DFT results

Formula; Space group; Case; Theory; Remark; Result
Ni2AuIn4; -; slab model of the (10-11) surface, thickness ≈ 7 Å, indices referred to the ordered cell; PBEsol+DMFT; -; "largest lasting moment of a d shell in the paramagnet 0.049 μB; largest instantaneous moment of a d shell 0.950 μB; mass enhancement of the quasiparticles 1.141"
tetragonal MnHf(AsO4)2; I-4m2; -; r²SCAN+U and HSE06; signs depend on the cell's orientation; "piezoelectric strain coefficient (d15) 5.1 pC/N; piezoelectric strain coefficient (d31) 0.9 pC/N"
B impurity on the Si site at the interface between C54-phase TiSi2(311) and Si(111); -; 1.3×10¹⁴/cm²; r2SCAN; "another sort of site lies lower; a nearly equal site gives another shift; the contact is strongly strained; a lone dopant may differ; an idealized interface; this method failed its lab check"; energy relative to the main interface site (as an interstitial, in the interior of C54-TiSi2) 0.16 eV
Pd(100) on a WO3(001) substrate; -; -; r²SCAN+rVV10 with HSE06 band edges; this method failed a lab check: a barrier's change between two metals on one substrate; "electron barrier -0.34 eV; hole barrier 2.01 eV"
TlFeCr2O8; C2/m; -; r²SCAN+U; -; formation energy -1.6 eV/atom
Y4SnTe4; C2/m; Cd substituting for Y (next to 1 Sn and 5 Te), 12.5% Cd; PBEsol; -; density of states within about 0.4 eV of the Fermi level 0.259 states/eV per atom
tetragonal SRO; I4/mcm; uniaxially strained by -2% along [001]; MACE-MPA-0 (machine-learned potential); -; lowest optical phonon at the zone centre (negative if imaginary) -74.07 cm⁻¹
orthorhombic Mg2Zn2STeSe2; Pmm2; -; PBEsol; -; electron effective mass 0.14 m_e